crystal  symmetry  functional  result
Pb4SnTe5  R-3m  PET-OMat-S (machine-learned potential)  conventional cell volume (hexagonal axes) 1050 Å³; number of formula units Z 3
CaGa$_4$O$_8$Zn  F$\bar{4}$3m, no. 216  r2SCAN  conventional cell volume (Z = 4) 620.5 Å³
InThSe  P4/nmm  r2SCAN  conventional cell volume 160.9 Å³; number of atoms in the cell 6
Hf$_3$Ni$_2$Ru$_4$Sc$_3$  I4/mmm, no. 139  HSE06  conventional cell volume 391.6 Å³; number of atoms in the cell 24
Cu$_2$InSc$_2$  P4/mbm, no. 127  r2SCAN  conventional cell volume 179.0 Å³; number of atoms in the cell 10
AlOsRuZr  F$\bar{4}$3m, no. 216  LDA  conventional cell volume 237.8 Å³; number of formula units Z 4
C$_{11}$H$_{10}$N$_2$O$_5$  P$\bar{1}$, no. 2  r2SCAN+rVV10  conventional cell volume 518.0 Å³; number of atoms in the cell 56; volume per atom 9.250 Å³
MoRu$_2$Si  P4/mmm, no. 123  r2SCAN  conventional cell volume 53.68 Å³; number of atoms in the cell 4
D019 trititanium aluminide  -  HISS  conventional cell volume 130.4 Å³; number of formula units Z 2; volume per atom 16.30 Å³
Bi$_2$BrCdClO$_4$Zn  Pm, no. 6  r2SCAN+rVV10  conventional cell volume 185.0 Å³; number of atoms in the cell 10; volume per atom 18.50 Å³
Al2Ga2PAs3  Amm2  PBEsol  conventional cell volume (16 atoms) 354.4 Å³
BaS$_2$Sn  P2$_1$/c, no. 14  r2SCAN  conventional cell volume (Z = 4) 474.7 Å³
Al$_4$As$_3$P  Cm, no. 8  PET-MAD-S 1.6 (machine-learned potential)  conventional cell volume (16 atoms) 356.9 Å³
CaBr2Cl2  P-1  r2SCAN  conventional cell volume (10 atoms) 297.3 Å³; volume per atom 29.73 Å³
Ni$_2$TaTe$_2$  Pnma, no. 62  r2SCAN+rVV10  conventional cell volume 395.4 Å³; number of formula units Z 4
EuGe$_3$Ni  I4mm, no. 107  PET-OMat-S (machine-learned potential)  conventional cell volume 188.0 Å³; number of formula units Z 2
Nb4VRu  P4/mmm  SevenNet-0 (machine-learned potential)  conventional cell volume 101.4 Å³; number of formula units Z 1
CGe$_{11}$  P3m1, no. 156  PET-OMat-S (machine-learned potential)  conventional cell volume (Z = 1) 263.4 Å³
Co$_3$Pd$_2$  R$\bar{3}$m, no. 166  EAM (force field)  conventional cell volume (hexagonal axes, Z = 3) 192.9 Å³
CdMg$_2$S$_2$Se  R3m, no. 160  PET-OMAD-S (machine-learned potential)  conventional cell volume (hexagonal axes, Z = 3) 438.9 Å³
Cd$_3$Mg$_2$SeTe$_4$  I4mm, no. 107  r2SCAN  conventional cell volume 530.4 Å³; number of formula units Z 2
C$_2$GeSi  P4/mmm, no. 123  MACE-MPA-0 (machine-learned potential)  conventional cell volume 39.30 Å³; number of formula units Z 1
Y4Hf3SnO14  R-3m  r2SCAN  conventional cell volume (hexagonal axes) 851.2 Å³; number of atoms in the cell 66
Rh$_3$Te$_8$  R$\bar{3}$, no. 148  r2SCAN+rVV10  conventional cell volume (hexagonal axes, 33 atoms) 808.8 Å³; volume per atom 24.51 Å³
Pt$_2$Pu  Fd$\bar{3}$m, no. 227  MACE-MPA-0 (machine-learned potential)  conventional cell volume 463.4 Å³; number of atoms in the cell 24
BC8 germanium  -  GFN1-xTB (tight binding)  conventional cell volume 361.1 Å³; number of atoms in the cell 16; volume per atom 22.57 Å³
NaLiMgTe2  P3m1  PET-OMat-S (machine-learned potential)  conventional cell volume 143.7 Å³; number of formula units Z 1
GdHg$_{30}$LiS$_{24}$Se$_8$  Cm, no. 8  r2SCAN+rVV10  conventional cell volume 3360 Å³; number of formula units Z 2
MgS (magnesium sulfide)  F$\bar{4}$3m, no. 216  PET-OMat-S (machine-learned potential)  conventional cell volume 184.8 Å³; number of formula units Z 4
MgHgZn2Te4  I-4  HSE06  conventional cell volume 506.3 Å³; number of atoms in the cell 16
Mg$_2$PtSi  P6$_3$/mmc, no. 194  r2SCAN  conventional cell volume (8 atoms) 134.8 Å³
PCl5  P21/c  HSE06+D3  conventional cell volume 1466 Å³; number of atoms in the cell 48